Simulation summary

With r²SCAN, we obtain for Zr5N2 [C2/m] a magnetic moment per formula unit of 0.00 μB. Calculations on BaRb<sub>4</sub>Sb<sub>2</sub> [R-3m] with r2SCAN+rVV10 yield a magnetic moment per formula unit of 0.00 μB. Calculations on CrInS<sub>3</sub> [Cmc2<sub>1</sub>] with HSE (remark: other calculations of this phase find no net moment) yield a magnetic moment per formula unit of 3.0 μB. Calculations on AlInO<sub>3</sub> [P6<sub>3</sub>/mmc] with HSE yield a magnetic moment per formula unit of 0.00 μB.